Within r2SCAN+rVV10 with HSE06 band edges, a SrMg₂As₂(0001)/SnTe(111) junction is found to have a VBO (film relative to the substrate) of -0.849 eV and a CBO (film relative to the substrate) of 0.754 eV.
P42/mnm MgF2(110) on P63/mmc InGaO3(0001) was studied in r2SCAN+rVV10 with HSE06 band edges, where its VBO (film relative to the substrate) equals -2.16 eV and its CBO (film relative to the substrate) equals 4.18 eV.